{"compound": "BaAgFeAs2", "space_group": "F222", "method": "DFT-PBE", "cell volume V [Å³]": 463.7, "number of formula units Z": 4}
{"compound": "SrCaMoTe4", "space_group": "P2/m", "method": "r2SCAN+rVV10", "cell volume (Z = 8) [Å³]": 1748, "volume per atom [Å³]": 31.21}
{"compound": "Sr₃Ag₃In₈", "space_group": "Immm", "method": "r2SCAN+rVV10", "unit cell volume (Z = 2) [Å³]": 709.0}
{"compound": "V₂FeGaN", "space_group": "P4/mmm", "method": "PET-OMat-S (machine-learned potential)", "cell volume V [Å³]": 58.84, "number of atoms in the cell": 5}